Calculated properties

| Compound | Symmetry | Method | Formation energy [eV per atom] |
|---|---|---|---|
| KNaMo₂O₆ | P4/mmm | r2SCANh | -2.16 |